When K3C4S (R-3m) is calculated with r²SCAN+rVV10, the total magnetic moment is 0.00 μB/formula unit.